rev-vdW-DF2 run on InSc₃N₄ [Pmmm] finished: unit cell volume = 93.85 Å³, number of formula units Z = 1, volume per atom = 11.73 Å³
HSE06 hybrid DFT run on CdSrS₂O₈ [P3̄m1] finished: unit cell volume = 175.6 Å³, number of formula units Z = 1
MS-B86bl run on Cu₄Au [I4/m] finished: unit cell volume = 126.3 Å³, number of atoms in the cell = 10
PET-MAD-S 1.6+D3(BJ) (machine-learned potential) run on La₂Li₆C₂SeS [Cm] finished: unit cell volume = 358.2 Å³, number of atoms in the cell = 24
r2SCAN meta-GGA run on MnCs₂GeCl₆ [Fm3̄m] finished: unit cell volume = 1124 Å³, number of atoms in the cell = 40, volume per atom = 28.09 Å³
r2SCAN meta-GGA run on berlinite (AlPO₄) [P3₁21] finished: unit cell volume = 233.1 Å³, number of atoms in the cell = 18, volume per atom = 12.95 Å³
HSE06 hybrid DFT run on AlGa₃InAs₅ [R3m] finished: unit cell volume (hexagonal axes) = 720.7 Å³, number of formula units Z = 3
MACE-MPA-0 (a learned potential that was trained on PBE), at its own relaxed structure and not DFT's run on rutile RuO₂ finished: unit cell volume (Z = 2) = 65.82 Å³
revPBE run on Al₂PAs [P4̄m2] finished: unit cell volume = 90.19 Å³, number of formula units Z = 1
GGA-PBE run on Mn6InGeC2 [P4/mmm] finished: unit cell volume (10 atoms) = 115.2 Å³
Stillinger-Weber (force field) run on Zn₂CdSTe₂ [Cm] finished: unit cell volume (Z = 2) = 326.0 Å³
r2SCAN meta-GGA run on HgNa₂SiS₄ [I4̄] finished: unit cell volume (Z = 2) = 389.4 Å³, volume per atom = 24.34 Å³
r2SCAN meta-GGA run on CdZnSn₄Pb₂Te₈ [Fmmm] finished: unit cell volume = 2003 Å³, number of atoms in the cell = 64, volume per atom = 31.30 Å³
PBE+U run on MnHgF₃ [Cmcm] finished: unit cell volume (Z = 4) = 339.2 Å³
r2SCAN meta-GGA run on NaNbTeS [P63mc] finished: unit cell volume (8 atoms) = 171.4 Å³, volume per atom = 21.43 Å³
r2SCAN+rVV10 run on Mn₂GeSe₅ [C222₁] finished: unit cell volume (32 atoms) = 771.2 Å³, volume per atom = 24.10 Å³
r2SCAN meta-GGA run on MoSi2-type Au2Al [I4/mmm] finished: unit cell volume = 98.28 Å³, number of atoms in the cell = 6
r2SCAN meta-GGA run on SrLa3Mg4 [P4/mmm] finished: unit cell volume (Z = 1) = 262.2 Å³
r2SCAN meta-GGA run on LiSc2Ge2 [P4/mbm] finished: unit cell volume (10 atoms) = 186.9 Å³
r2SCAN+U run on MnNiO₃ [R3c] finished: unit cell volume (hexagonal axes) = 281.7 Å³, number of formula units Z = 6
SevenNet-l3i5 (machine-learned potential) run on Al₆ScBN₈ [P3m1] finished: unit cell volume (Z = 1) = 169.4 Å³
r2SCAN meta-GGA run on NpNaCs₂F₆ [Fm3̄m] finished: unit cell volume = 785.2 Å³, number of atoms in the cell = 40, volume per atom = 19.63 Å³
r2SCAN+U run on MgFe(CO3)2 [R-3] finished: unit cell volume (hexagonal axes) = 285.9 Å³, number of atoms in the cell = 30
rev-vdW-DF2 run on Ge₅S₄Se₆ [P3̄m1] finished: unit cell volume = 324.9 Å³, number of formula units Z = 1, volume per atom = 21.66 Å³